r2SCAN+rVV10 gives the (213) surface of Fe3Ge [#139] a work function of 4.37 eV. r²SCAN predicts that the (103) surface of LaMnCoGe2 [#119] (top layer a half-occupied layer of Mn, then Co) has a work function of 3.51 eV. r²SCAN predicts that the (110) surface of Mn3SnH [Pm-3m] has a work function of 4.03 eV. r²SCAN gives the (10-10) surface of Ti2AlN MAX phase a work function of 3.95 eV.